r2SCAN+rVV10 with HSE06 band edges gives the HfNBr/HfNI vdW heterojunction (remark: this method failed a lab check: barrier for holes) a valence band offset of HfNI with respect to HfNBr of 1.79 eV.
r2SCAN+rVV10 with HSE06 band edges gives Mo0.5W0.5S2 on MoTeSe (remark: this method failed a lab check: barrier for holes) a valence band offset of MoTeSe with respect to Mo0.5W0.5S2 of 0.298 eV.